First-principles data

Within DFT-HSE06, BaZnOS (P6_3mc, No. 186) is found to have a calculated lowest direct bandgap of 3.626 eV.
Within DFT-HSE06, Mg3Be2O2N2 (R-3m, No. 166) is found to have an E_form of -1.87 eV/atom.
Within DFT-HSE06, TiMo2SiC4 (P3m1) is found to have a calculated Eg of 0.00 eV.
Within r2SCAN+D3(BJ)-ATM, NaBa2AgBr6 (R3) is found to have a minimum optical phonon frequency ω_min at the Γ point (imaginary modes negative) of 44.09 cm⁻¹, an average high-frequency dielectric constant of 3.187, a long-wavelength refractive index n∞ averaged over polarisation directions of 1.785 and a birefringence (ne − no) of -0.027.
Within r2SCAN+rVV10 shifted to the HSE06 gap, Sr3AsBrCl2 (P4/mmm, No. 123) is found to have a n∞ of 2.03, a high-frequency dielectric constant of 4.12, a n(589 nm) of 2.23, a birefringence Δn at long wavelengths of 0.029, a birefringence at a wavelength of 589 nm of 0.063 and a direct absorption onset at α = 1 μm⁻¹ of 2.34 eV.
Within DFT-r2SCAN, a (10-10)-oriented film of VAl5 (film thickness ca. 13 Å, Miller–Bravais indices {11-20} in the underlying hexagonal lattice) (remark: doubtful) is found to have a net magnetic moment μ of 0.17 μB per atom.
Within DFT-r2SCAN, orthorhombic perovskite CaHfS3 is found to have a mean vibrational wavenumber of the Ca sublattice of 159 cm⁻¹, a mean vibrational wavenumber of the Hf sublattice of 113 cm⁻¹ and a mean vibrational wavenumber of the S sublattice of 232 cm⁻¹.
AgAl5 (P-3m1) was studied in PET-OMat-S (machine-learned potential) (remark: without LO-TO splitting), where its highest phonon wavenumber at q = 0 (without LO–TO splitting) equals 315 cm⁻¹.